Calculated properties

Fe3Co [Pmmn] / r2SCAN meta-GGA (remark: doubtful: it relaxed to a cell whose proportions differ from the given one's by over 8%) / unit cell volume (Z = 2) 94.20 Å³
Mn14FeAl [Amm2] / DFT (PBEsol) (remark: doubtful) / unit cell volume 337.1 Å³ / number of formula units Z 2 / volume per atom 10.54 Å³
PdGe [P2_13] / SevenNet-0 (machine-learned potential) / unit cell volume (Z = 4) 130.3 Å³
thortveitite-type Sc2Si2O7 / MACE-MPA-0 (machine-learned potential) / unit cell volume (Z = 2) 261.1 Å³
Fr5BiH2 [Ibam] / r2SCAN+rVV10 / unit cell volume (32 atoms) 1407 Å³
BeAl2Te3Se [P1] / DFT (PBEsol) / unit cell volume (Z = 1) 186.0 Å³
Mg2Pd3AuZn10 [Cm] / PET-MAD-S 1.6 (machine-learned potential) / unit cell volume (Z = 2) 488.7 Å³
W6ZnSiSe6 [P-6] / GFN1-xTB (tight binding) / unit cell volume (14 atoms) 278.8 Å³
GeSi2O6 [Pnma] / r2SCAN meta-GGA / unit cell volume (Z = 4) 303.8 Å³
InMoN2 [C2/m] / r2SCAN meta-GGA / unit cell volume (48 atoms) 634.6 Å³ / volume per atom 13.22 Å³
AgLiZnTe2 [P3m1] / SevenNet-l3i5 (machine-learned potential) / unit cell volume (5 atoms) 127.6 Å³
gamma′-Fe3PdN / CHGNet 0.3.0 (machine-learned potential) / unit cell volume 57.08 Å³ / number of atoms in the cell 5
TiTaRu4AlSi [R3m] / HSE06 hybrid DFT / unit cell volume (hexagonal axes) 330.2 Å³ / number of atoms in the cell 24
CsAgAu2Se2 [P-1] / HSE06 hybrid DFT / unit cell volume 209.5 Å³ / number of formula units Z 1 / volume per atom 34.92 Å³
MgSnO3 [R32] / MS0 / unit cell volume (hexagonal axes, 30 atoms) 338.4 Å³ / volume per atom 11.28 Å³
SnGe5Se2Te4 [Cm] / DFT-LDA / unit cell volume 606.7 Å³ / number of atoms in the cell 24
Co2Cu2Ni3 [Cm] / HSE06 hybrid DFT (remark: doubtful: the cell isn't fully relaxed) / unit cell volume (14 atoms) 166.9 Å³
NaAuBaSe2 [P2/c] / optPBE-vdW / unit cell volume 305.9 Å³ / number of formula units Z 2
LiO4I [I4_1/a] / PBE+D3(BJ) / unit cell volume 296.3 Å³ / number of formula units Z 4
Mn3Ge [P6_3/mmc] / PET-OMat-S (machine-learned potential) / unit cell volume (Z = 2) 92.66 Å³ / volume per atom 11.58 Å³
Sr3RhGe3 [Cmcm] / r2SCAN meta-GGA / unit cell volume 703.4 Å³ / number of formula units Z 4
Ta [Im-3m] / WC / unit cell volume 35.56 Å³ / number of atoms in the cell 2
Sn2SiGeO8 [Pm] / DFT (PBE) / unit cell volume 128.2 Å³ / number of formula units Z 1 / volume per atom 10.68 Å³
MgSiAs2 [P3m1] / SCAN / unit cell volume (4 atoms) 95.33 Å³ / volume per atom 23.83 Å³
rhombohedral perovskite LaCoO3 / r2SCAN+rVV10 / unit cell volume (hexagonal axes, Z = 6) 327.2 Å³
KCa(CO3)F [P-6m2] / r2SCAN meta-GGA / unit cell volume (7 atoms) 99.61 Å³ / volume per atom 14.23 Å³
Cd2ZnAsI3 [Pm] / r2SCAN+rVV10 / unit cell volume (Z = 1) 246.8 Å³
HfCl3 [P-31m] / vdW-DF-C09 / unit cell volume 182.2 Å³ / number of atoms in the cell 8 / volume per atom 22.77 Å³
LaScNb2O8 [C2] / MACE-MPA-0+D3(BJ) (machine-learned potential) / unit cell volume 301.2 Å³ / number of formula units Z 2
RbNa2As [R-3m] / DFT-LDA / unit cell volume (hexagonal axes, 12 atoms) 333.7 Å³
Ag2HfSO6 [R3] / DFT (PBEsol) / unit cell volume (hexagonal axes) 362.6 Å³ / number of formula units Z 3
RbMg4P2Bi [R-3m] / SOGGA / unit cell volume (hexagonal axes, 24 atoms) 633.3 Å³ / volume per atom 26.39 Å³